BaMn2As2O in P4/mmm by WC (remark: other calculations of this phase find no net moment) -> net moment 6.67 μB/formula unit